DFT results

Task: estimate the DFT-r2SCAN result for Mo6Ni6C (space group Fd-3m).
Answer: vibrational free energy (50 K) 43 meV/atom, vibrational free energy (100 K) 41 meV/atom, vibrational free energy (200 K) 27 meV/atom, vibrational free energy (298 K) 5 meV/atom, vibrational free energy (600 K) -107 meV/atom and vibrational free energy (1000 K) -312 meV/atom

Q: What does r2SCAN+rVV10 give for ScAgPo2 (space group P-3m1)?
A: The vibrational free energy (50 K) is 15 meV/atom, the vibrational free energy (100 K) is 6 meV/atom, the vibrational free energy (200 K) is -27 meV/atom, the vibrational free energy (298 K) is -73 meV/atom, the vibrational free energy (600 K) is -256 meV/atom and the vibrational free energy (1000 K) is -559 meV/atom.

Task: estimate the DFT-r2SCAN result for hexagonal ScTe (space group P6_3/mmc).
Answer: vibrational free energy (50 K) 25 meV/atom, vibrational free energy (100 K) 20 meV/atom, vibrational free energy (200 K) -2 meV/atom, vibrational free energy (298 K) -36 meV/atom, vibrational free energy (600 K) -184 meV/atom and vibrational free energy (1000 K) -439 meV/atom

Task: estimate the DFT-r2SCAN result for orthorhombic CaSc2O4 (space group Cmcm).
Answer: vibrational free energy (50 K) 65 meV/atom, vibrational free energy (100 K) 64 meV/atom, vibrational free energy (200 K) 58 meV/atom, vibrational free energy (298 K) 43 meV/atom, vibrational free energy (600 K) -36 meV/atom and vibrational free energy (1000 K) -198 meV/atom

Q: What does r2SCAN+U give for cubic Mn-I boracite (Mn3B7O13I)?
A: The vibrational free energy (50 K) is 110 meV/atom, the vibrational free energy (100 K) is 109 meV/atom, the vibrational free energy (200 K) is 103 meV/atom, the vibrational free energy (298 K) is 93 meV/atom, the vibrational free energy (600 K) is 33 meV/atom and the vibrational free energy (1000 K) is -96 meV/atom.

Task: estimate the DFT-r2SCAN result for Mg3Mo2Al18 (space group Fd-3m).
Answer: vibrational free energy (50 K) 43 meV/atom, vibrational free energy (100 K) 41 meV/atom, vibrational free energy (200 K) 30 meV/atom, vibrational free energy (298 K) 8 meV/atom, vibrational free energy (600 K) -99 meV/atom and vibrational free energy (1000 K) -300 meV/atom

Task: estimate the r2SCAN+rVV10 result for C4H6ClN3Zn (space group P21/c).
Answer: vibrational free energy (50 K) 195 meV/atom, vibrational free energy (100 K) 193 meV/atom, vibrational free energy (200 K) 186 meV/atom, vibrational free energy (298 K) 175 meV/atom, vibrational free energy (600 K) 119 meV/atom and vibrational free energy (1000 K) 7 meV/atom

Q: What does r2SCAN+rVV10 give for cubic ZnPo (space group F-43m)?
A: The vibrational free energy (50 K) is 18 meV/atom, the vibrational free energy (100 K) is 10 meV/atom, the vibrational free energy (200 K) is -21 meV/atom, the vibrational free energy (298 K) is -63 meV/atom, the vibrational free energy (600 K) is -237 meV/atom and the vibrational free energy (1000 K) is -528 meV/atom.

Q: What does r2SCAN+rVV10 give for δ-CsPbI3?
A: The vibrational free energy (50 K) is 8 meV/atom, the vibrational free energy (100 K) is -5 meV/atom, the vibrational free energy (200 K) is -47 meV/atom, the vibrational free energy (298 K) is -102 meV/atom, the vibrational free energy (600 K) is -313 meV/atom and the vibrational free energy (1000 K) is -654 meV/atom.

Q: What does DFT-r2SCAN give for Y2NCl3 (space group Pbcn)?
A: The vibrational free energy (50 K) is 40 meV/atom, the vibrational free energy (100 K) is 37 meV/atom, the vibrational free energy (200 K) is 20 meV/atom, the vibrational free energy (298 K) is -7 meV/atom, the vibrational free energy (600 K) is -129 meV/atom and the vibrational free energy (1000 K) is -350 meV/atom.

Task: estimate the DFT-r2SCAN result for B2 YIn (space group Pm-3m).
Answer: vibrational free energy (50 K) 18 meV/atom, vibrational free energy (100 K) 11 meV/atom, vibrational free energy (200 K) -17 meV/atom, vibrational free energy (298 K) -58 meV/atom, vibrational free energy (600 K) -226 meV/atom and vibrational free energy (1000 K) -510 meV/atom

Task: estimate the r2SCAN+rVV10 result for cubic ZnTe (space group F-43m).
Answer: vibrational free energy (50 K) 23 meV/atom, vibrational free energy (100 K) 17 meV/atom, vibrational free energy (200 K) -9 meV/atom, vibrational free energy (298 K) -45 meV/atom, vibrational free energy (600 K) -202 meV/atom and vibrational free energy (1000 K) -470 meV/atom

Q: What does r2SCAN+rVV10 give for TlYSe2 (space group R-3m)?
A: The vibrational free energy (50 K) is 19 meV/atom, the vibrational free energy (100 K) is 11 meV/atom, the vibrational free energy (200 K) is -18 meV/atom, the vibrational free energy (298 K) is -59 meV/atom, the vibrational free energy (600 K) is -230 meV/atom and the vibrational free energy (1000 K) is -516 meV/atom.

Task: estimate the r2SCAN+rVV10 result for triclinic InPSe2S2 (space group P1).
Answer: vibrational free energy (50 K) 39 meV/atom, vibrational free energy (100 K) 34 meV/atom, vibrational free energy (200 K) 14 meV/atom, vibrational free energy (298 K) -15 meV/atom, vibrational free energy (600 K) -147 meV/atom and vibrational free energy (1000 K) -380 meV/atom

Task: estimate the r2SCAN+rVV10 result for half-Heusler CePdBi.
Answer: vibrational free energy (50 K) 17 meV/atom, vibrational free energy (100 K) 10 meV/atom, vibrational free energy (200 K) -19 meV/atom, vibrational free energy (298 K) -60 meV/atom, vibrational free energy (600 K) -230 meV/atom and vibrational free energy (1000 K) -515 meV/atom

Q: What does DFT-r2SCAN give for triclinic LiPbP3O9 (space group P-1)?
A: The vibrational free energy (50 K) is 92 meV/atom, the vibrational free energy (100 K) is 90 meV/atom, the vibrational free energy (200 K) is 80 meV/atom, the vibrational free energy (298 K) is 65 meV/atom, the vibrational free energy (600 K) is -15 meV/atom and the vibrational free energy (1000 K) is -171 meV/atom.